1. WFe2 [P63/mmc]: r2SCAN unit-cell volume 154.8 Å³, number of atoms in the cell 12
2. trigonal MnSiSb2 [P3m1, no. 156]: LDA unit cell volume (4 atoms) 101.4 Å³
3. tetragonal manganese gallium silicide (MnGaSi) [I4/mmm, no. 139]: r2SCAN conventional cell volume 158.5 Å³, number of atoms in the cell 12, volume per atom 13.21 Å³
4. tetragonal lithium peroxide [P4_2/mnm, no. 136]: LDA cell volume V 73.40 Å³, number of atoms in the cell 8
5. tetragonal BTO [P4mm, no. 99]: LDA volume of the unit cell 61.38 Å³, number of atoms in the cell 5, volume per atom 12.28 Å³
6. cubic HfAu2Zn intermetallic [Fm-3m, no. 225]: LDA unit cell volume (Z = 4) 263.8 Å³
7. Nb3Pt2 [I4/mmm]: PBEsol unit cell volume (Z = 2) 162.6 Å³, volume per atom 16.26 Å³
8. chalcopyrite silver gallium telluride: PET-OMat-S (machine-learned potential) cell volume V (Z = 4) 507.6 Å³